Simulation summary

According to r²SCAN, PaFeH5 (space group Immm) has a net magnetization of 0.00 Bohr magnetons per atom.

According to r²SCAN, NiIrZn (space group C2/m) has a volume per atom of 12.7 Å³ per atom.